cuprite-type silver(I) oxide / rSCAN / unit cell volume 107.5 Å³ / number of atoms in the cell 6 / volume per atom 17.91 Å³